Compound & Symmetry & Method & Remark & Result \\
\hline
tetragonal Pt$_6$VTi & P4/mmm, tetragonal & DFT (r2SCAN) & - & unit cell volume 119.8 Å³; number of formula units Z 1; volume per atom 14.97 Å³ \\
hexagonal CaSrAs$_2$ & P$\bar{6}$m2, hexagonal & HISS & - & unit cell volume 114.9 Å³; number of formula units Z 1 \\
MnAt2O6 & P21 & r²SCAN+U & - & cell volume (Z = 2) 263.2 Å³; volume per atom 14.62 Å³ \\
L10 NiFe & P4/mmm & CHGNet 0.3.0 (machine-learned potential) & - & unit cell volume 22.38 Å³; number of atoms in the cell 2 \\
Zn2(N3)N & Pna21 & DFT (r2SCAN) & - & unit cell volume 301.7 Å³; number of formula units Z 4 \\
Sn2BiTaO6 & Fm-3m & DFT (r2SCAN) & - & cell volume (40 atoms) 614.9 Å³; volume per atom 15.37 Å³ \\
AlTaO4 & I41md & DFT (r2SCAN) & - & cell volume V 247.4 Å³; number of formula units Z 4 \\
orthorhombic Al$_2$AsSb & Pmn2$_1$, orthorhombic & DFT-PBE & - & unit cell volume 213.7 Å³; number of formula units Z 2; volume per atom 26.71 Å³ \\
tetragonal ZrHfBa$_2$O$_6$ & P4/mmm, tetragonal & DFT-PBEsol & - & conventional cell volume (10 atoms) 145.4 Å³; volume per atom 14.54 Å³ \\
cubic RuV$_7$ & Im$\bar{3}$m, cubic & r²SCAN-L & - & unit cell volume 213.1 Å³; number of formula units Z 2; volume per atom 13.32 Å³ \\
hexagonal ZrScS$_3$ & P$\bar{6}$c2, hexagonal & HISS & - & conventional cell volume 217.4 Å³; number of atoms in the cell 10; volume per atom 21.74 Å³ \\
GaAlAs2 & Cm & DFT-PBEsol & doubtful: it relaxed to a cell whose proportions differ from the given one's by over 8% & unit cell volume 182.5 Å³; number of formula units Z 2 \\
tetragonal Cu$_3$IrMg$_4$ & P4/mmm, tetragonal & DFT (LDA) & - & unit cell volume (Z = 1) 115.4 Å³; volume per atom 14.43 Å³ \\
cubic AuPdRa$_2$ & Fm$\bar{3}$m, cubic & DFT (r2SCAN) & - & conventional cell volume 526.9 Å³; number of formula units Z 4; volume per atom 32.93 Å³ \\
monoclinic TaHf$_2$Se$_4$Te$_2$ & C2/m, monoclinic & r²SCAN+D3(BJ) & - & unit cell volume 473.5 Å³; number of atoms in the cell 18 \\
Ag3In & P63/mmc & DFT (r2SCAN) & - & unit cell volume (8 atoms) 146.7 Å³ \\